DFT results

At the r²SCAN with independent particles and HSE06's gap, at 589 nm level, B2 Ca1 Hf1 O6 (space group R-3, rhombohedral) (gap: HSE06, wavelength: 589, thickness: 500) shows a refractive index at 589 nm, if that lies below the direct gap of 1.77 and a birefringence at 589 nm, if that lies below the direct gap of 0.069.